Computed values

When holes in Rb2PtAs2 [Cmcm] is calculated with r²SCAN + spin-orbit coupling (remark: The undoped crystal's own electrons and holes change the coefficient by 10 μV/K or more up to 10¹⁹ per cm³ at 600 K and up to 10²⁰ at 900 K, and the second set's often at heavier doping and lower temperature too. Those values, of which some even have their sign reversed, hang on the gap, and on giving electrons and holes the same relaxation time. r2SCAN usually makes a gap too narrow), the Seebeck coefficient at 300 K and a carrier concentration of 1e+18 cm⁻³ is 649 uV/K, the Seebeck coefficient at 300 K and a carrier concentration of 1e+19 cm⁻³ is 451 uV/K, the Seebeck coefficient at 300 K and a carrier concentration of 1e+20 cm⁻³ is 250 uV/K and the Seebeck coefficient at 300 K and a carrier concentration of 1e+21 cm⁻³ is 38 uV/K.
When n-type carriers in monoclinic O6Pb4Ti [Cc, monoclinic] is calculated with r²SCAN + spin-orbit coupling, the Seebeck coefficient at 300 K and a carrier concentration of 1e+18 cm⁻³ is -570 uV/K, the Seebeck coefficient at 300 K and a carrier concentration of 1e+19 cm⁻³ is -373 uV/K and the Seebeck coefficient at 300 K and a carrier concentration of 1e+20 cm⁻³ is -183 uV/K.
When n-type carriers in hexagonal F14Sr4Zn3 [P-62m, hexagonal] is calculated with r²SCAN + spin-orbit coupling, the Seebeck coefficient at 300 K and a carrier concentration of 1e+18 cm⁻³ is -422 uV/K, the Seebeck coefficient at 300 K and a carrier concentration of 1e+19 cm⁻³ is -230 uV/K and the Seebeck coefficient at 300 K and a carrier concentration of 1e+20 cm⁻³ is -78 uV/K.
We ran r²SCAN + spin-orbit coupling on n-type carriers in hexagonal Se4Te2W3 [P-6m2, hexagonal] (remark: The undoped crystal's own electrons and holes change the coefficient by 10 μV/K or more up to 10¹⁸ per cm³ at 600 K and up to 10¹⁹ at 900 K, and the second set's often at heavier doping and lower temperature too. Those values hang on the gap, and on giving electrons and holes the same relaxation time. r2SCAN usually makes a gap too narrow. HSE06 gives these bands a gap of 0.77 eV) and found that its Seebeck coefficient at 300 K and a carrier concentration of 1e+18 cm⁻³ is -527 uV/K, its Seebeck coefficient at 300 K and a carrier concentration of 1e+19 cm⁻³ is -330 uV/K, its Seebeck coefficient at 300 K and a carrier concentration of 1e+20 cm⁻³ is -140 uV/K and its Seebeck coefficient at 300 K and a carrier concentration of 1e+21 cm⁻³ is -47 uV/K.
We ran HSE06 + spin-orbit coupling on n-type carriers in triclinic ordered Sr0.5Ca0.5AlSiN3 [P1, triclinic] and found that its Seebeck coefficient at 300 K and a carrier concentration of 1e+18 cm⁻³ is -596 uV/K, its Seebeck coefficient at 300 K and a carrier concentration of 1e+19 cm⁻³ is -398 uV/K, its Seebeck coefficient at 300 K and a carrier concentration of 1e+20 cm⁻³ is -205 uV/K and its Seebeck coefficient at 300 K and a carrier concentration of 1e+21 cm⁻³ is -62 uV/K.
When n-type carriers in K2NiF4-type HfO4Sr2 is calculated with r²SCAN + spin-orbit coupling, the Seebeck coefficient at 300 K and a carrier concentration of 1e+18 cm⁻³ is -508 uV/K, the Seebeck coefficient at 300 K and a carrier concentration of 1e+19 cm⁻³ is -312 uV/K, the Seebeck coefficient at 300 K and a carrier concentration of 1e+20 cm⁻³ is -128 uV/K and the Seebeck coefficient at 300 K and a carrier concentration of 1e+21 cm⁻³ is -22 uV/K.
We ran HSE06 + spin-orbit coupling on n-type carriers in monoclinic Ag2Se3Si [Cc, monoclinic] and found that its Seebeck coefficient at 300 K and a carrier concentration of 1e+18 cm⁻³ is -298 uV/K, its Seebeck coefficient at 300 K and a carrier concentration of 1e+19 cm⁻³ is -124 uV/K and its Seebeck coefficient at 300 K and a carrier concentration of 1e+20 cm⁻³ is -33 uV/K.
We ran r²SCAN + spin-orbit coupling on p-type transport in tetragonal ordered Hg0.5Zn0.5Te [I-42d, tetragonal] (remark: The undoped crystal's own electrons and holes change the coefficient by 10 μV/K or more up to 10¹⁸ per cm³ at 600 K and up to 10¹⁹ at 900 K, and the second set's often at heavier doping and lower temperature too. Those values, of which some even have their sign reversed, hang on the gap, and on giving electrons and holes the same relaxation time. r2SCAN usually makes a gap too narrow. HSE06 gives these bands a gap of 0.79 eV) and found that its Seebeck coefficient at 300 K and a carrier concentration of 1e+18 cm⁻³ is 442 uV/K, its Seebeck coefficient at 300 K and a carrier concentration of 1e+19 cm⁻³ is 250 uV/K, its Seebeck coefficient at 300 K and a carrier concentration of 1e+20 cm⁻³ is 92 uV/K and its Seebeck coefficient at 300 K and a carrier concentration of 1e+21 cm⁻³ is 27 uV/K.
We ran r²SCAN + spin-orbit coupling on p-type transport in rhombohedral BaMgO8S2 [R-3, rhombohedral] (remark: The holes are so heavy that they may hop rather than move in bands, which the calculation assumes) and found that its Seebeck coefficient at 300 K and a carrier concentration of 1e+18 cm⁻³ is 735 uV/K, its Seebeck coefficient at 300 K and a carrier concentration of 1e+19 cm⁻³ is 537 uV/K, its Seebeck coefficient at 300 K and a carrier concentration of 1e+20 cm⁻³ is 342 uV/K and its Seebeck coefficient at 300 K and a carrier concentration of 1e+21 cm⁻³ is 162 uV/K.
We ran r²SCAN + spin-orbit coupling on n-type carriers in orthorhombic O3PdSr2 [Immm, orthorhombic] (remark: The undoped crystal's own electrons and holes change the coefficient by 10 μV/K or more up to 10¹⁹ per cm³ at 600 K and up to 10²⁰ at 900 K, and the second set's often at heavier doping and lower temperature too. Those values hang on the gap, and on giving electrons and holes the same relaxation time. r2SCAN usually makes a gap too narrow. HSE06 gives these bands a gap of 2.03 eV) and found that its Seebeck coefficient at 300 K and a carrier concentration of 1e+18 cm⁻³ is -602 uV/K, its Seebeck coefficient at 300 K and a carrier concentration of 1e+19 cm⁻³ is -404 uV/K, its Seebeck coefficient at 300 K and a carrier concentration of 1e+20 cm⁻³ is -212 uV/K and its Seebeck coefficient at 300 K and a carrier concentration of 1e+21 cm⁻³ is -47 uV/K.
We ran r²SCAN + spin-orbit coupling on p-type transport in tetragonal ordered Mg0.25Hg0.25Cd0.5Se [I-42m, tetragonal] (remark: The undoped crystal's own electrons and holes change the coefficient by 10 μV/K or more up to 10¹⁸ per cm³ at 900 K, and the second set's often at heavier doping and lower temperature too. Those values hang on the gap, and on giving electrons and holes the same relaxation time. r2SCAN usually makes a gap too narrow. HSE06 gives these bands a gap of 1.50 eV) and found that its Seebeck coefficient at 300 K and a carrier concentration of 1e+18 cm⁻³ is 527 uV/K, its Seebeck coefficient at 300 K and a carrier concentration of 1e+19 cm⁻³ is 331 uV/K, its Seebeck coefficient at 300 K and a carrier concentration of 1e+20 cm⁻³ is 153 uV/K and its Seebeck coefficient at 300 K and a carrier concentration of 1e+21 cm⁻³ is 54 uV/K.
When holes in Y6WO12 [R-3] is calculated with HSE06 + spin-orbit coupling, the Seebeck coefficient at 300 K and a carrier concentration of 1e+18 cm⁻³ is 767 uV/K, the Seebeck coefficient at 300 K and a carrier concentration of 1e+19 cm⁻³ is 569 uV/K, the Seebeck coefficient at 300 K and a carrier concentration of 1e+20 cm⁻³ is 371 uV/K and the Seebeck coefficient at 300 K and a carrier concentration of 1e+21 cm⁻³ is 179 uV/K.